rhombohedral InSb$_{3}$Al$_{4}$N$_{8}$ in R3m; LDA; calculated band gap E$_{g}$: 0.00 eV
KAuZrTe3 in P21/m; r2SCAN+rVV10; E$_{form}$: -0.92 eV/atom